First-principles data

Calculations on Al2CuNi (space group R3m) with PET-OMat-S (machine-learned potential) yield a formation energy of -0.12 eV per atom.